Simulation summary

With r²SCAN+U, we obtain for CsNaCoO$_{3}$ [Cmcm, No. 63] a cell volume (24 atoms) of 360.0 Å³. With DFT (r2SCAN), we obtain for Sr$_{3}$NiZn$_{3}$ [C2/m, No. 12] a cell volume (Z = 4) of 749.3 Å³ and a volume per atom of 26.76 Å³. With r²SCAN+rVV10, we obtain for Ca$_{3}$BN$_{2}$I$_{3}$ [R32, No. 155] a cell volume (hexagonal axes, Z = 12) of 2948 Å³. With MACE-MPA-0 (machine-learned potential), we obtain for Zr$_{2}$TiVSi$_{8}$ [P2, No. 3] a cell volume (Z = 1) of 178.7 Å³. With hybrid DFT (HSE06), we obtain for Au$_{2}$CuZrTe$_{4}$ [Fmm2, No. 42] a cell volume (32 atoms) of 976.8 Å³. Calculations on TaMo4Ni [P3m1] with EAM (force field) yield a cell volume (Z = 1) of 98.79 Å³ and a volume per atom of 16.46 Å³. Calculations on MnIrO$_{4}$ [P2$_{1}$, No. 4] with r²SCAN+D3(BJ) (remark: doubtful) yield a cell volume of 134.5 Å³ and a number of atoms in the cell of 12. Calculations on Ti$_{2}$CN [R$\bar{3}$m, No. 166] with DFT-PBEsol yield a cell volume (hexagonal axes) of 115.0 Å³ and a number of formula units Z of 3.